First-principles data

At the DFT (LDA) level, MgVGe (space group P4/nmm, #129) shows a volume of the unit cell of 95.33 Å³ and a number of formula units Z of 2.